Calculated properties

Task: estimate the HSE06 result for KS3 in P21/c.
Answer: computed band gap 2.56 eV

Task: estimate the r²SCAN result for O8 P2 Sn1 Sr1 in C2/m, No. 12 (remark: doubtful).
Answer: hole mass (harmonic mean over directions) 2.069 m_e